Computed values

compound; space group; theory; calculated energy gap [eV]
NiKCsAs₂; Pmma; r2SCAN meta-GGA; 0.42